orthorhombic Mg4NiRh (Cmmm, #65), ε_biax = -1% in the (010) plane | HSE06 | lowest ω_opt(Γ) (< 0 if imaginary): 144.1 cm^-1
Mg2PN3 (Cmc21) | PBEsol | lowest ω_opt(Γ) (< 0 if imaginary): 231.6 cm^-1 | orientation-averaged phonon thermal conductivity at room temperature: 25.39 W/m-K | isotopically pure lattice thermal conductivity κ_pure at room temperature, averaged over x, y and z: 26.02 W/m-K
cubic Rb2CsRhF6 (Fm-3m, #225) | PBEsol | lowest ω_opt(Γ) (< 0 if imaginary): -87.75 cm^-1
orthorhombic Mg2GeZnO4 (Pmm2, #25), lattice parameters set to Mg2SnZnO4 values | r²SCAN+rVV10 | lowest ω_opt(Γ) (< 0 if imaginary): -282.2 cm^-1
orthorhombic V2MoO8 (Cmm2, #35), uniaxial [100] strain of -1% | PBEsol | lowest ω_opt(Γ) (< 0 if imaginary): -86.09 cm^-1 | average ε∞: 6.323 | n∞ (orientational average): 2.514
Co4PdCu (Cm) | MACE-MPA-0 (machine-learned potential) | lowest ω_opt(Γ) (< 0 if imaginary): 115.0 cm^-1
AuIn2SbTe2 (I-4m2) | PET-OMAD-S (machine-learned potential) | lowest ω_opt(Γ) (< 0 if imaginary): 17.64 cm^-1
VCo2Zn (Fm-3m) | r2SCAN | lowest ω_opt(Γ) (< 0 if imaginary): 226.6 cm^-1
3R-CuAlO2, (10-10) biaxial strain, ε∥ = +1.5%, ε⊥ = 0 | r2SCAN | lowest ω_opt(Γ) (< 0 if imaginary): 155.7 cm^-1
trigonal Pd2In3 (P-3m1, #164), ε_biax = -2.4% in the (0001) plane | HSE03 | lowest ω_opt(Γ) (< 0 if imaginary): 93.41 cm^-1
monoclinic Sr2Li2HfSe5 (C2/m, #12) | PBEsol | lowest ω_opt(Γ) (< 0 if imaginary): 33.29 cm^-1
tetragonal BaLuF5 (P4/mmm, #123) | PBEsol | lowest ω_opt(Γ) (< 0 if imaginary): 79.81 cm^-1 | average ε∞: 2.764 | n∞ (orientational average): 1.663 | Δn (ne − no): -0.027
monoclinic Rb2InScS4 (P2/m, #10), lattice parameters set to Rb2YScS4 values | r²SCAN+D3(BJ)-ATM | lowest ω_opt(Γ) (< 0 if imaginary): 61.30 cm^-1 | average ε∞: 5.159 | n∞ (orientational average): 2.271
TlMgInCl6 (P312) | r2SCAN | lowest ω_opt(Γ) (< 0 if imaginary): 39.99 cm^-1
Sr2RhZn (Amm2) | PET-MAD-S 1.6 (machine-learned potential) | lowest ω_opt(Γ) (< 0 if imaginary): 80.48 cm^-1
tetragonal VGeSb (I4mm, #107) | HSE06 | lowest ω_opt(Γ) (< 0 if imaginary): 154.1 cm^-1